DFT results

| Crystal | Space group | Theory | Result |
|---|---|---|---|
| Cu2Y2O2SeS | Imma | HSE06 | volume of the conventional unit cell (Z = 4) 508.3 Å³ |
| ZnMg5O6 | P2/m | PBEsol | unit-cell volume (12 atoms) 112.8 Å³ |
| Mo2AlInO8 | P-3m1 | SevenNet-l3i5 (machine-learned potential) | unit cell volume 210.5 Å³; number of formula units Z 1; volume per atom 17.54 Å³ |
| CoMnGe | P63/mmc | MACE-MPA-0 (machine-learned potential) | unit cell volume 75.58 Å³; number of atoms in the cell 6 |
| C2H4O2SSe | Pc | rVV10 | volume of the conventional unit cell 231.3 Å³; number of atoms in the cell 20 |
| InCuAu2Co | P3m1 | PBEsol | cell volume (5 atoms) 85.04 Å³ |
| tetragonal SrCsCl3 | - | r2SCAN | cell volume 355.7 Å³; number of formula units Z 2 |
| TiBaRa2O5 | P4/mmm | r2SCAN | conventional cell volume 315.0 Å³; number of formula units Z 2; volume per atom 17.50 Å³ |